Simulation summary

DFT-PBE run on IrSbTe (space group P213) finished: energy of formation = -0.39 eV per atom
DFT-PBE run on Cu4Sr7S4 (space group P-3m1) finished: energy of formation = -1.18 eV per atom
r2SCAN+rVV10 run on Tl2HgTe4 (space group I-42d), no spin finished: energy of formation = -0.08 eV per atom
DFT-r2SCAN run on K4Rb2S3 (space group Ama2) finished: energy of formation = -1.24 eV per atom
DFT-PBE run on MgSrGe (space group P-6m2) finished: energy of formation = -0.40 eV per atom
DFT-r2SCAN run on Sn5Cu8Mg11Sb6 (space group C2) finished: energy of formation = -0.24 eV per atom
HSE06+D3 run on NaGaTe2 (space group I4/mcm) finished: energy of formation = -0.72 eV per atom
DFT-PBEsol run on Ta2PdS6 (space group C2/m) finished: energy of formation = -0.91 eV per atom